| formula | symmetry | system | functional | remark | result |
|---|---|---|---|---|---|
| Cu2InAlS4 | I-4 | Sn replacing In, in the growth limit that most favours this defect | r2SCAN with HSE06 band edges | - | formation energy at the VBM for charge state +1 -0.42 eV; formation energy at the VBM for charge state 0 0.90 eV; formation energy at the VBM for charge state -1 2.62 eV |
| BaGe2P2 | P42mc | N replacing P, in the growth limit that most favours this defect | r2SCAN with HSE06 band edges | - | formation energy at the VBM for charge state 0 1.52 eV |
| alpha-Ge3N4 | - | O replacing N, 6c site at fractional coordinates (0.0, 0.68, 0.04), chemical potentials from the compound's predicted decomposition products | r2SCAN with HSE06 band edges | - | formation energy at the VBM for charge state +1 -1.29 eV; formation energy at the VBM for charge state -1 5.03 eV; formation energy at the VBM for charge state -2 9.29 eV |
| GaAlSb2 | R3m | Tm replacing Ga, in the growth limit that most favours this defect | r2SCAN+rVV10 with HSE06 band edges | - | formation energy at the VBM for charge state 0 2.20 eV; formation energy at the VBM for charge state -1 3.91 eV |
| stillwellite-type BaBPO5 | - | Ge replacing B, in the growth limit that most favours this defect | r2SCAN with HSE06 band edges | further charges may be stable | formation energy at the VBM for charge state 0 2.31 eV; formation energy at the VBM for charge state -1 5.72 eV |
| CsTbZnSe3 | Cmcm | Tb-on-Cs antisite defect, in the growth limit that most favours this defect | r2SCAN+rVV10 with HSE06 band edges | further charges may be stable | formation energy at the VBM for charge state +2 -0.70 eV; formation energy at the VBM for charge state +1 1.38 eV; formation energy at the VBM for charge state 0 3.32 eV; formation energy at the VBM for charge state -1 5.75 eV; formation energy at the VBM for charge state -2 9.13 eV; formation energy at the VBM for charge state -3 12.12 eV |
| Ba2TiS4 | P21/m | Cr replacing Ti, in the growth limit that most favours this defect | r2SCAN+rVV10 with HSE06 band edges | - | formation energy at the VBM for charge state +2 -0.83 eV; formation energy at the VBM for charge state +1 -0.52 eV; formation energy at the VBM for charge state 0 0.33 eV; formation energy at the VBM for charge state -1 2.65 eV; formation energy at the VBM for charge state -2 5.77 eV |
| perovskite SrBiO3 | - | O vacancy, 4e (0.23, 0.69, 0.45), μ_i from equilibrium with the host's decomposition phases | r2SCAN with HSE06 band edges | further charges may be stable | formation energy at the VBM for charge state +2 -0.03 eV; formation energy at the VBM for charge state 0 1.08 eV; formation energy at the VBM for charge state -2 3.39 eV |
| LaPdSbO6 | P312 | Sb vacancy, host decomposition products as atomic reservoirs | r2SCAN with HSE06 band edges | - | formation energy at the VBM for charge state +2 4.11 eV; formation energy at the VBM for charge state -2 11.20 eV |
| KLiYF5 | P21/c | F vacancy, site 4e at 0.04 0.51 0.82, in the growth that favours it most | r2SCAN with HSE06 band edges | - | formation energy at the VBM for charge state +1 -6.56 eV; formation energy at the VBM for charge state 0 0.81 eV; formation energy at the VBM for charge state -1 9.52 eV |
| olivine-type Ca2SiS4 | - | Pm replacing Ca, 4c site at fractional coordinates (0.23, 0.25, 0.48), growth optimized for forming this defect | r2SCAN with HSE06 band edges | further charges may be stable | formation energy at the VBM for charge state +1 -1.95 eV; formation energy at the VBM for charge state 0 1.42 eV; formation energy at the VBM for charge state -2 10.15 eV |
| InGa2N3 | Cmc21 | Ga-on-In antisite defect, host decomposition products as atomic reservoirs | r2SCAN with HSE06 band edges | - | formation energy at the VBM for charge state 0 0.23 eV |
| NaInSnS4 | I-4 | S vacancy, in the growth limit that most favours this defect | r2SCAN+rVV10 with HSE06 band edges | - | formation energy at the VBM for charge state +2 -1.35 eV; formation energy at the VBM for charge state +1 0.27 eV; formation energy at the VBM for charge state 0 0.94 eV; formation energy at the VBM for charge state -1 3.79 eV; formation energy at the VBM for charge state -2 6.73 eV |
| Pr4Ga2O9 | P21/c | Pr interstitial, in the growth limit that most favours this defect | r2SCAN with HSE06 band edges | - | formation energy at the VBM for charge state +3 -6.94 eV |
| MgZn3O4 | Cm | Al replacing Mg, in the growth limit that most favours this defect | r2SCAN with HSE06 band edges | - | formation energy at the VBM for charge state +1 -2.61 eV; formation energy at the VBM for charge state 0 0.41 eV |
| Li3NbO4 | I-43m | Li vacancy, in the growth that favours it most | r2SCAN with HSE06 band edges | - | formation energy at the VBM for charge state +2 0.76 eV; formation energy at the VBM for charge state 0 2.16 eV; formation energy at the VBM for charge state -1 3.33 eV |